Computed values

Formula; Space group; Functional; Result
CuGa₂RhS₅; #11; r2SCAN; magnetic moment per atom 0.00 μB per atom
Fr2Tl3F5; C2/m; r2SCAN shifted to the HSE06 gap; "long-wavelength index of refraction 1.84; electronic dielectric constant 3.39; index of refraction n for 589 nm light 1.90; optical anisotropy Δn in the long-wavelength limit 0.025; double refraction for 589 nm light 0.043; V-number 20"